formula & space group & case & method & remark & result & measured \\
\hline
tetragonal Pb$_{4}$RhCs & P4/nbm, #125 & - & PBE & - & magnetization M 0.00 μB per atom & - \\
hexagonal GeSiC$_{2}$ & P$\bar{6}$m2, #187 & -3% uniaxial strain parallel to [1$\bar{1}$00] & r²SCAN+D3(BJ) & doubtful & harmonic mean of the directional hole effective masses 0.921 mₑ & - \\
monoclinic FeCoF$_{6}$ & P2/m, #10 & element: Co & r²SCAN+U+V (U and V by linear response) & - & largest atomic magnetic moment from r²SCAN+U+V 4.07 μ_B & - \\
YAu9 & C2/m & - & r²SCAN & - & magnetization M 0.00 μB per atom & - \\
orthorhombic CrNbB$_{4}$ & Cmmm, #65 & - & r²SCAN & - & magnetization M 0.00 μB per atom & - \\
B2 MgRh & - & - & rev-vdW-DF2 & - & calculated energy band gap 0.00 eV & - \\
tetragonal AuRb$_{2}$Cl & P4/mmm, #123 & - & the Bethe-Salpeter equation (on r²SCAN's bands) & - & E$_{b}$^BSE (lowest singlet exciton) 0.368 eV; energy of the first bright exciton relative to the lowest singlet exciton 0.000 meV; first bright exciton's total oscillator strength 1.45 per nm³; f$_{osc}$ (first bright exciton, optimal polarization) 4.3 per nm³ & - \\
tetragonal CrBeO$_{4}$ & I$\bar{4}$, #82 & - & r²SCAN & - & volumetric mass density 2.34 g/cm³ & - \\
hexagonal V$_{6}$P$_{2}$N & P$\bar{6}$2m, #189 & - & r²SCAN & - & formation enthalpy -0.78 eV atom⁻¹ & - \\
KCr3O8 & C2/m & - & r²SCAN+U & - & maximum magnetic moment on an individual atom 2.30 μ_B; magnetisation μ$_{0M}$ 0.00 T; energy of the lowest non-ferromagnetic order relative to the ferromagnetic state -6 meV per magnetic atom & - \\
orthorhombic CdBaS$_{2}$ & Pnma, #62 & - & r²SCAN & - & formation enthalpy -1.62 eV atom⁻¹ & - \\
Ca-doped Ga$_{18}$In$_{18}$N$_{36}$ layer with a thickness of 10 nm & - & - & VASP (HSE06 on PBE+U geometries) & - & defect level (VBM = 0) 0.5262 eV; capture barrier for electrons 0.221 eV; common logarithm of the Shockley–Read–Hall recombination lifetime -6.94 s & - \\
orthorhombic TlF & Cmcm, #63 & - & PBE & - & formation enthalpy -1.72 eV atom⁻¹ & TlF (Pbcm): formation enthalpy = -325 kJ/mol, or -1.68 eV/atom (298 K) \\
tetragonal AuCsO & I4/mmm, #139 & - & r²SCAN, of the electrons alone, at long wavelengths & - & RI 1.939; Δn 0.221 & - \\
tetragonal Te$_{2}$I & P4/mmm, #123 & - & r²SCAN+rVV10 & - & volumetric mass density 6.31 g/cm³; energy relative to competing phases 145 meV atom⁻¹; energy of cohesion 2.08 eV atom⁻¹; DOS at E$_{F}$ 0.54 per eV per atom & Te2I (Pnma): density = 5.86 g/cm³ (single crystal, observed density, direct density measurement) \\
RuWMo2 & Fm-3m & - & LDA & - & density of electronic states g(E) within roughly 0.2 eV on either side of the Fermi level 1.254 states/eV per atom; average band velocity magnitude at E$_{F}$ 3.987 10⁵ m/s & - \\